Simulation summary

monoclinic K4B10O15(OH)4 (space group C2/c, monoclinic), vacant K site (Va_K), site 8f at 0.22 0.39 0.35, in the growth that favours it most
functional: r2SCAN with HSE06 band edges
remark: further charges may be stable
E_form at the VBM (q = 0): 1.32 eV
E_form at the VBM (q = -1): 3.63 eV

monoclinic Al2HfSe5 (space group P2_1/m, monoclinic)
functional: r2SCAN+rVV10
density: 4.92 g/cm³
formation energy ΔEcp relative to the most competing phases: 32 meV/atom
cohesive energy of the solid: 4.63 eV atom⁻¹

tetragonal AgBiOSe (space group P4/nmm, tetragonal)
functional: DFT (r2SCAN)
hole conductivity effective mass (directional harmonic mean): 0.457 m_e

orthorhombic Sr2CrO4Cl (space group Pbcm, orthorhombic)
functional: r2SCAN+U
ratio of bulk to shear moduli (K/G): 1.60
vl: 5.04 km s⁻¹
transverse wave speed cT: 2.94 km s⁻¹
average sound speed v_avg: 3.27 km s⁻¹
Debye characteristic temperature: 375 K
theoretical minimum κL: 0.91 W/m·K